* Sr9Ni7O21 [R-3c]: r2SCAN+U volume of the conventional unit cell (hexagonal axes, 222 atoms) 2784 Å³
* Zn₂₆PbO₂₇ [F4̄3m]: HSE06 volume of the conventional unit cell 2635 Å³, number of atoms in the cell 216
* CuYCaS₃ [C2/m]: SG4 volume of the conventional unit cell 481.9 Å³, number of atoms in the cell 24
* H2As2ZrO6 [P-3m1]: r2SCAN+D3(BJ) volume of the conventional unit cell 147.2 Å³, number of formula units Z 1